With r2SCAN with spin–orbit coupling, we obtain for Rb2Pd3S4 [Fmmm] a valence spin splitting of 0.00 meV, a valence spin splitting coefficient α of 0.00 eV Å, a conduction spin splitting of 0.00 meV and a conduction spin splitting coefficient α of 0.00 eV Å.
With r2SCAN+rVV10, we obtain for rhombohedral MgPSe$_{3}$(0001) grown on tetragonal Bi$_{2}$O$_{2}$Se(112) a work of separation of 0.32 J/m², a shortest distance across of 3.23 Å and an interface dipole of -0.07 eV.
With GW (G0W0@r2SCAN), we obtain for orthorhombic SnPbGe$_{4}$Si$_{10}$ [Amm2] ((010) in-plane biaxial strain of +1.5%, no out-of-plane cell relaxation) a calculated smallest direct gap of 0.960 eV.
Calculations on Ba vacancy in BaGe2As2 [P42mc] (site 2a at 0 0 0, in the growth that favours it most) with r2SCAN+rVV10 with HSE06 band edges yield a formation energy with Fermi level at valence band top (charge 0) of 0.95 eV, a formation energy with Fermi level at valence band top (charge -1) of 0.96 eV and a formation energy with Fermi level at valence band top (charge -2) of 1.00 eV.
Calculations on monoclinic Hg$_{3}$SnPb$_{2}$As$_{3}$Sb$_{3}$ [Cm] with DFT (PBEsol) yield a volume of 32 Å³/atom.
With DFT (r2SCAN), we obtain for hexagonal ZrCu$_{3}$Al$_{2}$ [P6/mmm] a mean interband ε2 from 800 to 2500 nm of 36.
With DFT (r2SCAN), we obtain for Pb2OSe [C2/c] a bulk modulus of 32 GPa.
Calculations on TiVH3 [R3m] with r2SCAN, from the Fermi surface yield a mean plasma frequency of 2.12 eV.
Calculations on cubic Hf$_{6}$Ru$_{7}$Ga$_{16}$ [Fm-3m] with DFT (r2SCAN) (remark: metallic, and in good metals electrons carry most of the heat) yield a bulk over shear modulus of 2.54, a longitudinal sound speed of 4.77 km/s, a transverse sound speed of 2.42 km/s, a mean sound speed of 2.71 km/s, a Debye temperature of 322 K and a minimum lattice thermal conductivity of 0.85 W/(m K).
Calculations on trigonal MnBr$_{2}$ [P-3m1] with SCAN yield a spin moment of Mn of 4.50 μB. In experiments on it, the ordered moment is 5 μB (CdI2 type, for Mn).
With DFT (r2SCAN), we obtain for tetragonal CaMgZn$_{2}$Cd [I-4m2] a density of 4.699 g/cm³, a mean distance to the nearest neighbour of 2.733 Å, a lattice constant a of 4.268 Å, a lattice constant c of 11.94 Å and a mean distance from the Cd site to its 4 nearest neighbours of 2.770 Å.
Calculations on tetragonal HfTiMnNi [P4mm] with MACE-MPA-0 (machine-learned potential) yield a lowest optical phonon at the zone centre (negative if imaginary) of 101.6 cm⁻¹.
Calculations on orthorhombic CsTl$_{4}$Sb$_{2}$ [Cmmm] with r2SCAN+rVV10 yield a field gradient Vzz (Cs) of 5.22 ×10²¹ V/m², a field gradient's asymmetry (Cs) of 0.11, a quadrupole coupling size (Cs) of 0.433 MHz, a highest NQR line (Cs) of 0.093 MHz, a field gradient Vzz (Sb) of 24.4 ×10²¹ V/m² and a field gradient's asymmetry (Sb) of 0.17.
Calculations on LaBiZnO4 [Pca21] with r2SCAN+rVV10 yield a density of 7.49 g/cm³, an energy above competing phases of 61 meV/atom and a cohesive energy of 5.10 eV/atom.
Calculations on orthorhombic NaPd$_{3}$Ge$_{2}$ [Imma] with DFT (r2SCAN) yield a unscreened plasma energy of free electrons of 2.90 eV, a least unscreened plasma energy over polarisations of 2.78 eV, a lowest plasmon of 15.39 eV, a plasmonic quality −ε1/ε2 at 633 nm of 0.01, a sunlight absorbed by an opaque piece of 48 % and a daylight through a 10 nm film of 29 %.
Calculations on Rb2CeSc2S6 [C2/m] with r2SCAN+rVV10 yield a rms displacement at 298 K (Sc, a) of 0.087 Å, a rms displacement at 298 K (Sc, b) of 0.089 Å, a rms displacement at 298 K (Sc, c) of 0.109 Å, a rms displacement at 298 K (S, a) of 0.097 Å, a rms displacement at 298 K (S, b) of 0.098 Å and a rms displacement at 298 K (S, c) of 0.103 Å.
Calculations on BaMg4Ge2Si [P4/mmm] with DFT (r2SCAN) yield a mean Bader basin volume (Ba) of 27.3 Å³, a mean Bader basin volume (Mg) of 7.5 Å³, a mean Bader basin volume (Ge) of 39.4 Å³ and a mean Bader basin volume (Si) of 50.1 Å³.
With DFT (r2SCAN), we obtain for hcp Re a mean Bader basin volume (Re) of 14.7 Å³.
With hybrid DFT (HSE06), we obtain for interstitial Br in amorphous SiO2 (remark: this method missed its lab check; a learned potential made the glass; HSE06 spreads holes too much in silica) a standard deviation over sites of the vertical level above valence band (charge +1 to 0) of 0.92 eV, a standard deviation over sites of the vertical level above valence band (charge 0 to -1) of 0.10 eV and a standard deviation over sites of the vertical level above valence band (charge -1 to 0) of 0.54 eV.
Calculations on Y on Hf's site next to interstitial H in HfSiO4 [I41/amd] with DFT (r2SCAN) yield a binding energy (positive if they attract) (Y_Hf(-1) + H_i(+1) → Y_Hf–H_i(0)) of 0.49 eV and a binding energy (positive if they attract) (Y_Hf(-1) + H_i(-1) → Y_Hf–H_i(-2)) of -0.25 eV.
With DFT (PBEsol), we obtain for Cu3Au-type Pt$_{3}$In (+1.6% strain along the [110] axis, no transverse cell relaxation) a density of states within about 0.2 eV of the Fermi level of 0.759 states/eV per atom, a mean Fermi velocity of 3.917 10⁵ m/s, an energy relative to the unstrained cell of 4.118 meV/atom and a uniaxial stress, positive in tension of 4.976 GPa.
Calculations on monoclinic NaMnInBr$_{4}$ [P2$_{1}$/m] with r2SCAN+U+rVV10 yield an electrons per atom (filled shells, Mn 3d) of 5.2, a band centre from the valence band top (filled shells, Mn 3d) of -3.44 eV, an electrons per atom (filled shells, In 5s) of 2.0, a band centre from the valence band top (filled shells, In 5s) of -2.23 eV, an electrons per atom (filled shells, In 5p) of 0.8 and an electrons per atom (filled shells, Br 4p) of 5.6.
With r2SCAN+rVV10, we obtain for TcI3Br [P21/m] an electron mass (along b) of 3.9 m_e, an electron mass (at 6° from [10−1]) of 7.4 m_e and an electron mass (at 7° from [101]) of 10 m_e.
Calculations on Bi2GeSe4 [R3m] (at 300 K) with r2SCAN+rVV10 yield a lattice thermal conductivity within one 100 nm grain (a) of 1.8 W/(m K), a lattice thermal conductivity within one 100 nm grain (b) of 1.8 W/(m K) and a lattice thermal conductivity within one 100 nm grain (c) of 0.30 W/(m K).